Task: estimate the r2SCAN result for Sc6Ni7Zn16 (Fm-3m).
Answer: plasma energy ħω_p 2.83 eV, r.m.s. Fermi speed 2.87 ×10⁵ m/s and λ × ρ0 19.4 ×10⁻¹⁶ Ω m²